| compound | space group | functional | result |
|---|---|---|---|
| PdCu | R-3m | r²SCAN | cell volume V (hexagonal axes) 80.22 Å³; number of formula units Z 3; volume per atom 13.37 Å³ |
| Cu2Co5 | Immm | EAM (force field) | unit cell volume (14 atoms) 158.4 Å³ |
| La3Cu4ThO12 | Im-3 | r²SCAN | cell volume V (40 atoms) 456.4 Å³ |
| Lu4AuTa11O36 | P-1 | r²SCAN | unit cell volume 629.2 Å³; number of atoms in the cell 52 |
| Zn3Hg4MgS8 | P-4 | r2SCAN+rVV10 | unit cell volume (16 atoms) 361.8 Å³ |
| Li2Ru4Ga3 | I4/mmm | r2SCAN+rVV10 | conventional cell volume 246.8 Å³; number of formula units Z 2; volume per atom 13.71 Å³ |
| Hf2GeO6 | P2/c | r²SCAN | conventional cell volume (36 atoms) 382.3 Å³ |
| CaSr3S4 | Pm-3m | mBEEF | unit-cell volume 216.6 Å³; number of atoms in the cell 8 |
| HgCd2S2Se | P3m1 | Stillinger-Weber (force field) | unit cell volume (Z = 1) 155.1 Å³ |
| IrAgK2Br6 | P-3m1 | r2SCAN+rVV10 | unit cell volume 307.9 Å³; number of formula units Z 1 |
| Ni4ZrTiHfSb4 | I-4 | r2SCAN+rVV10 | volume of the unit cell 422.7 Å³; number of atoms in the cell 22 |
| NiSe | Fm-3m | HISS | volume of the conventional unit cell (8 atoms) 118.6 Å³ |
| Ir3InS6 | P2 | r²SCAN | unit cell volume 341.4 Å³; number of formula units Z 2 |
| PdPt2Ni3Si6 | P4mm | optB88-vdW | unit cell volume (Z = 1) 163.5 Å³ |
| Zr3C2P | P63/mmc | GGA-PBEsol | cell volume (Z = 2) 173.6 Å³; volume per atom 14.46 Å³ |
| AlB3As4 | Imm2 | PET-OMat-S+D3(BJ) (machine-learned potential) | cell volume (16 atoms) 318.6 Å³; volume per atom 19.91 Å³ |
| Ag3In | P-6m2 | PET-MAD-S 1.6 (machine-learned potential) | cell volume V 75.46 Å³; number of atoms in the cell 4; volume per atom 18.86 Å³ |
| Al2SrSi2O8 | C2/c | r²SCAN | unit cell volume 1408 Å³; number of atoms in the cell 104 |
| orthorhombic InAgSe2 | - | r2SCAN+rVV10 | conventional cell volume 442.1 Å³; number of formula units Z 4 |
| I3BrCl4 | Pm | r2SCAN+D3(BJ) | unit cell volume (Z = 1) 288.1 Å³ |
| Ti2TaNbSi4 | Pmmm | rev-vdW-DF2 | volume of the unit cell 121.2 Å³; number of formula units Z 1 |
| MnLiNaS2 | P3m1 | r²SCAN | volume of the conventional unit cell (5 atoms) 94.55 Å³; volume per atom 18.91 Å³ |
| GaB3N4 | P-43m | DFT-LDA | unit cell volume 56.14 Å³; number of atoms in the cell 8 |
| SnAuSb | F-43m | r²SCAN | unit cell volume 312.6 Å³; number of formula units Z 4 |
| Cu2ScYTe4 | P2/m | optPBE-vdW | cell volume V (8 atoms) 224.0 Å³ |
| V6NaO15 | Cm | r²SCAN | unit cell volume (Z = 2) 522.7 Å³ |
| Hg5CdSe2Te4 | C2 | GGA-PBEsol | unit-cell volume 778.8 Å³; number of atoms in the cell 24; volume per atom 32.45 Å³ |
| Lu4CoGa12 | Im-3m | GGA-PBE | volume of the unit cell 611.7 Å³; number of atoms in the cell 34 |
| BiYF6 | Fm-3m | optB88-vdW | unit cell volume 720.1 Å³; number of formula units Z 4; volume per atom 22.50 Å³ |
| WRhNi2 | P4/mmm | HSE | volume of the conventional unit cell 49.68 Å³; number of atoms in the cell 4; volume per atom 12.42 Å³ |
| rock-salt TaC | Fm-3m | GGA-PBE | unit cell volume (Z = 4) 88.43 Å³ |
| Zn5MgO6 | P31m | SevenNet-l3i5 (machine-learned potential) | unit cell volume (Z = 1) 148.6 Å³ |